DFT results

Crystal; Space group; Theory; Result
beryllium zinc sulfide (BeZnS2); P-4m2, tetragonal; SG4; cell volume (4 atoms) 66.00 Å³
LuNbO4 (lutetium niobate); P2/c, monoclinic; MACE-MPA-0+D3(BJ) (machine-learned potential); "unit cell volume 141.7 Å³; number of formula units Z 2"
NiCu3Ga4Al4 intermetallic; P-43m, cubic; r2SCAN; "unit cell volume 184.3 Å³; number of formula units Z 1; volume per atom 15.36 Å³"
MoSSe; P6_3mc, hexagonal; LDA+SOC; "unit-cell volume (Z = 2) 108.6 Å³; volume per atom 18.11 Å³"
W2S3Te; P3m1, trigonal; PBE+D3(BJ); "volume of the unit cell 113.4 Å³; number of formula units Z 1; volume per atom 18.91 Å³"
2H-silver; -; PBEsol; conventional cell volume (2 atoms) 33.34 Å³
zinc cadmium sulfide (ZnCd3S4); P-43m, cubic; LDA; "volume of the conventional unit cell 180.7 Å³; number of formula units Z 1"
Ga2SiTe; I-42d, tetragonal; r2SCAN; "unit cell volume 412.8 Å³; number of atoms in the cell 16"
ordered Ba0.5Sr0.5O; P4/mmm, tetragonal; rigid-ion Morse (force field); "unit cell volume 76.11 Å³; number of atoms in the cell 4"
Cr3Si-type trimolybdenum silicide; -; mBEEF; unit cell volume (8 atoms) 114.5 Å³
cobalt iron oxide (Co3FeO4); I222, orthorhombic; r2SCAN+U; "cell volume V 191.8 Å³; number of formula units Z 2"
FePbGeTaO6; F-43m, cubic; PET-OMat-S (machine-learned potential); unit-cell volume (40 atoms) 491.3 Å³
TaPtSe2Te2; P2/m; rev-vdW-DF2; "volume of the unit cell (Z = 1) 155.0 Å³; volume per atom 25.83 Å³"
tantalum zinc nitride (Ta3ZnN); Cmcm, orthorhombic; r2SCAN; "volume of the unit cell (Z = 4) 282.8 Å³; volume per atom 14.14 Å³"
lanthanum yttrium oxide (La4Y2O9); C2/m, monoclinic; r2SCAN; "unit-cell volume (Z = 2) 464.7 Å³; volume per atom 15.49 Å³"
AgPt intermetallic; P4/mmm, tetragonal; PET-MAD-S 1.6 (machine-learned potential); unit-cell volume (2 atoms) 32.37 Å³
lithium cadmium aluminum telluride (Li2CdAl2Te5); C2, monoclinic; HSEsol; "volume of the conventional unit cell 599.2 Å³; number of formula units Z 2; volume per atom 29.96 Å³"
strontium calcium ruthenium oxide (SrCaRu2O6); C2/m, monoclinic; SevenNet-0 (machine-learned potential); "unit-cell volume 480.1 Å³; number of atoms in the cell 40"
platinum nickel silicide (Pt2NiSi6); P-3m1, trigonal; LDA; "cell volume V 133.9 Å³; number of formula units Z 1"
Sc2NiIr3; R-3m; r2SCAN; "unit cell volume (hexagonal axes) 283.0 Å³; number of atoms in the cell 18"
Ti3S3SeTe2; P31m, trigonal; r2SCAN+D3(BJ); "volume of the conventional unit cell (Z = 1) 201.6 Å³; volume per atom 22.40 Å³"
Cs2TeO3 (cesium tellurite); P-3, trigonal; PBE; "unit cell volume 337.7 Å³; number of formula units Z 2; volume per atom 28.14 Å³"
InGaSSe; Cm, monoclinic; PET-OMAD-S+D3(BJ) (machine-learned potential); "volume of the conventional unit cell 759.4 Å³; number of atoms in the cell 32"
BaSr3In2O6Cl2; P-42_1m, tetragonal; r2SCAN+rVV10; "unit cell volume 984.5 Å³; number of formula units Z 4"
graphite (carbon); P6_3/mmc, hexagonal; vdW-DF2; "unit cell volume 37.40 Å³; number of atoms in the cell 4; volume per atom 9.350 Å³"
Ni5Ag2Sb; I4/mmm; HSE06; unit cell volume (Z = 2) 211.4 Å³
Nb7Pt; I4/mmm; r2SCAN; "unit cell volume 280.4 Å³; number of atoms in the cell 16"
Zr2WNi intermetallic; P4/mmm, tetragonal; r2SCAN; "cell volume 70.36 Å³; number of atoms in the cell 4"
ZrSe2 (zirconium diselenide); P4_2/nmc, tetragonal; LDA; cell volume (6 atoms) 136.4 Å³
Hf2CoCuSn2 intermetallic; P3m1, trigonal; LAK; volume of the conventional unit cell (Z = 1) 113.6 Å³
La2Ni2Sn3 intermetallic; Cmcm, orthorhombic; r2SCAN; "conventional cell volume 656.3 Å³; number of formula units Z 4; volume per atom 23.44 Å³"
ordered Hf0.25Zr0.75Se2; P-43m, cubic; MACE-MPA-0 (machine-learned potential); "volume of the conventional unit cell (12 atoms) 291.6 Å³; volume per atom 24.30 Å³"